{"formula": "M-fergusonite lutetium orthoniobate", "case": "substitutional Cl impurity at the O site (ClO), Wyckoff site 8f, x = 0.17, y = 0.29, z = 0.66, optimal growth conditions for forming this defect", "xc": "r2SCAN with HSE06 band edges", "remark": "further charges may be stable", "E_f(q = 0, EF = E_VBM) [eV]": 2.71, "E_f(q = -1, EF = E_VBM) [eV]": 6.75}
{"formula": "Ca2 Ir3 V1", "sg": "P63/mmc", "xc": "r²SCAN", "⟨V_Bader⟩(Ca) [Å³]": 12.0, "⟨V_Bader⟩(V) [Å³]": 11.2, "⟨V_Bader⟩(Ir) [Å³]": 23.3}